DFT results

Calculations on La₆P₂Te₃S (C2/m) with r2SCAN+rVV10 yield an elastic constant (C11) of 157 GPa, an elastic constant (C12) of 22.3 GPa, an elastic constant (C13) of 30.2 GPa, an elastic constant (C22) of 118 GPa, an elastic constant (C23) of 66.7 GPa and an elastic constant (C33) of 111 GPa.
Calculations on ZrV₂CN₂ (Imm2) with DFT (PBEsol) yield a density of states within about 0.2 eV of the Fermi level of 0.580 states/eV per atom, a shear modulus (Hill average) of 145.2 GPa, a Young's modulus (Hill average) of 371.6 GPa, a Drude plasma energy (mean over directions) of 4.766 eV, a resistivity times mean free path, ρλ (mean over directions) of 8.801 10⁻¹⁶ Ω m² and a Poisson's ratio (Hill average) of 0.280.